DFT results

rhombohedral AuScF₄ [R-3m, No. 166] was studied in revPBE, where its unit-cell volume (hexagonal axes, Z = 3) equals 263.0 Å³ and its volume per atom equals 14.61 Å³.
rhombohedral Sc₃O [R-3m, No. 166] was studied in DFT (r2SCAN), where its unit-cell volume (hexagonal axes) equals 909.1 Å³ and its number of atoms in the cell equals 48.
monoclinic ZrTi₆N₇ [C2/m, No. 12] was studied in DFT (PBEsol), where its unit-cell volume equals 271.0 Å³, its number of formula units Z equals 2 and its volume per atom equals 9.680 Å³.
beta-InSe [P63/mmc] was studied in SevenNet-0+D3(BJ) (machine-learned potential), where its unit-cell volume (8 atoms) equals 238.6 Å³.